Task: estimate the r²SCAN+U+rVV10 result for LiFe2Cl6 (space group C2).
Answer: total magnetic moment per formula unit 0.00 μB

Q: What does r²SCAN+rVV10 give for intermetallic KZnSn (space group P6₃/mmc)?
A: The total spin moment per formula unit is 0.58 μB.

Q: What does r2SCAN give for In₁₂(NF₆)(PF₆)₁₁ (space group P3̄m1)?
A: The total spin moment is 0.00 μB per formula unit.

Task: estimate the PBE result for orthorhombic YFO (space group Pnma).
Answer: magnetic moment 0.00 μB per formula unit